{"compound": "SrLaAgTeS₂", "space_group": "Cmcm", "method": "r²SCAN+rVV10", "V_zz(S) [×10²¹ V/m²]": 5.35, "electric field gradient asymmetry η at the sulfur nucleus": 0.20, "unsigned quadrupole coupling constant (QCC) of S [MHz]": 8.97, "highest zero-field quadrupole resonance frequency of the S nuclei [MHz]": 4.51}
{"compound": "Hf₂Nb₂Ru", "space_group": "I4/mmm", "method": "r2SCAN", "mean Bader effective charge Q_B of Hf [e]": 1.16, "mean Bader effective charge Q_B of Nb [e]": -0.29, "mean Bader effective charge Q_B of Ru [e]": -1.74}
{"compound": "MgTe₂O₅", "space_group": "Pbcn", "system": "Teᵢ center", "method": "r²SCAN with HSE06 band edges", "remark": "further charges may be stable", "E_ZPL (hole capture, initial charge -2) [eV]": 1.77, "lattice reorganization energy λ (h⁺ capture, initial q = -2) [eV]": 1.04, "luminescence band maximum for radiative capture of a hole by the defect with charge -2 [eV]": 0.73, "emission FWHM at room temperature for hole capture in charge state -2 [eV]": 0.58}
{"compound": "CoVO4", "space_group": "C2/m", "method": "r²SCAN+U", "mean Bader effective charge Q_B of Co [e]": 1.59, "mean Bader effective charge Q_B of V [e]": 2.34, "mean Bader effective charge Q_B of O [e]": -0.98}
{"compound": "TbTaO₄", "space_group": "C2/c", "system": "Va_O center, at (0.24, 0.47, 0.21), Wyckoff 8f, defect E_form minimized over allowed chemical potentials", "method": "r²SCAN with HSE06 band edges", "E_f(q = +2, E_F = E_VBM) [eV]": -5.54, "E_f(q = +1, E_F = E_VBM) [eV]": -2.12, "E_f(q = 0, E_F = E_VBM) [eV]": 1.72, "E_f(q = -1, E_F = E_VBM) [eV]": 6.83, "E_f(q = -2, E_F = E_VBM) [eV]": 12.42}
{"compound": "Yb₃Al₅O₁₂", "space_group": "Ia3̄d", "method": "r2SCAN", "mean Bader effective charge Q_B of Yb [e]": 2.17, "mean Bader effective charge Q_B of Al [e]": 2.57, "mean Bader effective charge Q_B of O [e]": -1.62}
{"compound": "CoCu₈", "space_group": "I4/mmm", "method": "r2SCAN", "lowest zone-center optical phonon frequency (negative if imaginary) [cm⁻¹]": 143.7}
{"compound": "CdSb₂", "space_group": "I4₁22", "method": "HSE06", "electronic part of the relative permittivity (ε_el)": 17.0, "refractive index n": 4.12, "Δn": 0.132, "optical reflectivity at photon energies below E_g": 0.372, "α_el [Å³ per formula unit]": 19.0}
{"compound": "C10H5ClO3", "space_group": "P-1", "method": "r²SCAN+D3(BJ)", "m_e* [m_0]": 6.58}
{"compound": "Y₂NiAg", "space_group": "P4/mmm", "method": "r2SCAN", "ρλ along the worst axis [×10⁻¹⁶ Ω m²]": 9.69}
{"compound": "Cs₄PaO₅", "space_group": "P1̄", "method": "r2SCAN", "total magnetic moment per atom [μB per atom]": 0.00}
{"compound": "PbTi₂O₆", "space_group": "C2/m", "system": "electrons in the conduction band", "method": "HSE06 with spin–orbit coupling", "Seebeck coefficient S at T = 600 K and doping concentration 1e+18 cm⁻³ [uV/K]": -562, "Seebeck coefficient S at T = 600 K and doping concentration 1e+19 cm⁻³ [uV/K]": -366, "Seebeck coefficient S at T = 600 K and doping concentration 1e+20 cm⁻³ [uV/K]": -188, "Seebeck coefficient S at T = 600 K and doping concentration 1e+21 cm⁻³ [uV/K]": -70}
{"compound": "ordered BaS₀.₅Se₀.₅", "space_group": "R3̄m", "system": "-1.6% [0001] uniaxial strain", "method": "N12-SX", "calculated band-gap energy [eV]": 3.05}
{"compound": "Y2TeSeF2", "space_group": "C2/m", "method": "r2SCAN", "hole effective mass m_h* harmonically averaged over directions [m_0]": 0.371, "ω_max(Γ) of the simulation cell [cm⁻¹]": 433.2, "excess enthalpy over a mechanical mixture of R3̄m YSeF and R3̄m YTeF [meV per atom]": 9.501}
{"compound": "TlTmSnBr₆", "space_group": "P312", "method": "r²SCAN+rVV10", "energy separation ΔE to the next valence band [eV]": 0.82}
{"compound": "amorphous Hf₁₃.₈Zr₁₂.₈La₈.₉O₆₀.₇N₃.₉", "method": "r²SCAN+rVV10", "remark": "a learned potential made the glass", "glass-limit thermal conductivity at room temperature from Cahill's formula [W/m·K]": 0.86, "glass-limit thermal conductivity from Cahill's formula for T ≫ Θ_D [W/m·K]": 0.95, "longitudinal acoustic velocity [km/s]": 4.86, "transverse sound velocity v_t [km/s]": 2.47}